Pd5SnSe (P4/mmm) by r²SCAN -> V_zz at the Sn nucleus -2.55 ×10²¹ V/m², η_Q(Sn) 0.00, V_zz at the Se nucleus 7.52 ×10²¹ V/m², η_Q(Se) 0.00
L12 zirconium trialuminide by r²SCAN -> magnetization M 0.00 μB/atom
InBiO4 (Cmmm) by r²SCAN -> threshold photon energy ħω_ib for interband absorption 0.75 eV, total solar absorptance of an opaque surface 81 %, daylight transmittance of a 10 nm film 75 %, spectral extent of optical hyperbolicity 0.00 eV, mean imaginary part of the interband dielectric function from 800 to 2500 nm 1.3
glassy GeSbTeSe (atomic ratio Ge:Sb:Te:Se = 24:28:23:25) by r²SCAN+rVV10 (remark: a learned potential made the glass) -> density d 5.42 g/cm^3
Rh2Si/BeTe(001) metal-semiconductor junction by r²SCAN with HSE06 band edges (remark: this method failed a lab check: a barrier's change between two contacts on one III–V crystal; this method failed a lab check: a barrier's change between two nitrides or other such compounds on Si or Ge) -> E_c − E_F at the interface 2.14 eV, E_F − E_v at the interface 0.270 eV
ZnBeP4 (P4_1) by r²SCANh -> electronic contribution to the dielectric constant 8.26, lowest optical phonon frequency ω_opt(Γ) 71 1/cm, wavenumber of the highest vibrational mode at the Brillouin zone center with TO–LO splitting 594 1/cm
Mn2Fr3Cl7 (I4/mmm) by r²SCAN+U+rVV10 -> avg. Bader vol. (Fr) 40.3 Å3, avg. Bader vol. (Mn) 11.5 Å3, avg. Bader vol. (Cl) 30.2 Å3
ScAgBaS3 (P2_1/m) by r²SCAN -> electron DOS mass m_de 0.74 m_0, N_C (300 K) 1.6e+19 per cm³, gap to the next-higher conduction band 0.33 eV, m_h* 0.89 m_0, m_dh* 1.2 m_0, effective density of states in the valence band at 300 K 3.2e+19 per cm³
KVH2Cl8 (P-1) by r²SCAN+rVV10 -> V_zz at the K nucleus -1.61 ×10²¹ V/m², η_Q(K) 0.70, K NQCC (absolute value) 2.34 MHz, highest-frequency K NQR line 1.26 MHz, V_zz at the V nucleus 1.21 ×10²¹ V/m², η_Q(V) 0.38
SmTaO4 (P2/c) by r²SCAN -> avg. Bader vol. (Sm) 14.5 Å3, avg. Bader vol. (Ta) 9.5 Å3, avg. Bader vol. (O) 13.2 Å3
CuCsGeSe3(201) (P42_12) by r²SCAN -> surface energy 0.20 J/m²
Ba6PN2 (C2/m) by r²SCAN+rVV10 -> ρ_calc 4.15 g/cm^3
PtNiCo6 (P-6m2) by r²SCAN -> ρ_calc 11.10 g/cm^3, formation energy ΔE_cp relative to the most competing phases 23 meV atom⁻¹, cohesive energy E_c 4.88 eV per atom, DOS at E_F 0.47 per eV per atom
KLu(CO3)2 (C2/c) by r²SCAN shifted to the HSE06 gap -> refractive index (589 nm, 25° from c) 1.58, refractive index for 589 nm light polarised parallel to the b-axis 1.70, n (λ = 589 nm, E at 45° to a) 1.71
C20H22F6S2Sb (P-1) by r²SCAN+rVV10 shifted to the HSE06 gap -> absorption coefficient at 589 nm from direct transitions 0.00 per μm
La2Pt3Ga (Fmmm) by r²SCAN -> reflectance at 450 nm 46 %, reflectance at 550 nm 43 %, reflectance at 633 nm 46 %, reflectance at 650 nm 47 %